DFT results

- delafossite copper(I) aluminate (No. 166), temperature: 300: r²SCAN+U orientation-averaged κ$_{ph}$ at 300 K with all elements monoisotopic (Boltzmann transport, r2SCAN with a Hubbard U correction) 61.36 W/(m K), r2SCAN+U BTE 4ph share of heat-carrying phonon scattering at T = 300 K 10.3 %, mean free path at which the normalized cumulative κ$_{ph}$ reaches 0.5 at 300 K in r²SCAN+U BTE calculations 69.1 nm